Computed values

Crystal & Space group & System & Theory & Remark & Result & expt. \\
\hline
FeRh2Al8 & - & (001) film, about 11 Å thick (on the ordered crystal's own axes) & DFT (PBEsol) & not the ground state & density of states within about 0.2 eV of the Fermi energy 0.295 states/eV per atom; maximum atom-resolved spin moment 0.781 μ_B & - \\
orthorhombic Ba$_2$GaSe & Cmcm, orthorhombic & - & mBEEF & - & density of states within about 0.2 eV of the Fermi energy 0.591 states/eV per atom & - \\
La2Au6In & Fm-3m & on the lattice of Sr2Au6In & MS2 & doubtful & density of states within about 0.2 eV of the Fermi energy 0.587 states/eV per atom & - \\
manganese zinc carbide (Mn$_3$ZnC) & Pm-3m, No. 221 & -1.2% biaxial strain in the (110) plane & DFT (PBEsol) & - & density of states within about 0.2 eV of the Fermi energy 0.990 states/eV per atom; DOS spin polarization near E$_F$ -33.12 %; maximum atom-resolved spin moment 1.673 μ_B; total energy per atom referenced to zero strain 2.718 meV/atom; mean in-plane stress σ$_∥$ (positive = tensile) -3.479 GPa & unstrained Mn3ZnC (cubic, Pm-3m): ordered moment = 1.6 μB (for Mn, ferromagnetic cubic phase, between 233 K and 380 K) \\
hexagonal In & P6$_3$/mmc, hexagonal & starting from the P63/mmc structure & sX-LDA & doubtful: the k-mesh, or the interpolation on it, may be too coarse & density of states within about 0.2 eV of the Fermi energy 0.417 states/eV per atom & - \\
orthorhombic GeIr & Pnma, orthorhombic & - & vdW-DF-cx & - & density of states within about 0.2 eV of the Fermi energy 0.548 states/eV per atom & - \\
tetragonal Cu$_3$Li$_5$ & P4/mmm, tetragonal & in the Au$_5$Cu$_3$ lattice & HSE06 hybrid DFT & - & density of states within about 0.2 eV of the Fermi energy 0.319 states/eV per atom & - \\
hexagonal BRu(10$\bar{1}$0) & P6$_3$/mmc, hexagonal & film thickness 7.4 Å & SG4 & - & density of states within about 0.2 eV of the Fermi energy 0.517 states/eV per atom & - \\
tetragonal AgCa$_3$Pd$_2$(110) & P4/mmm, tetragonal & film thickness 7.5 Å & DFT (PBEsol) & doubtful & density of states within about 0.2 eV of the Fermi energy 0.354 states/eV per atom & - \\
fcc Ca & - & uniaxial [111] strain of -1.5% & HSEsol & - & density of states within about 0.2 eV of the Fermi energy 0.954 states/eV per atom; mean Fermi velocity ⟨v$_F$⟩ 5.520 10⁵ m/s & - \\
trigonal In$_4$Ni$_3$Pt$_2$ & P3m1, trigonal & - & DFT (PBEsol) & - & density of states within about 0.2 eV of the Fermi energy 0.478 states/eV per atom; modulus of rigidity (Hill average) 39.05 GPa; Young's modulus (Voigt–Reuss–Hill average) 106.3 GPa; stiffness matrix element C11 167.2 GPa; stiffness matrix element C12 114.9 GPa; stiffness matrix element C13 90.43 GPa & - \\
RuPtAg2Al4 & P4mm & - & vdW-DF-cx & - & density of states within about 0.2 eV of the Fermi energy 0.214 states/eV per atom & - \\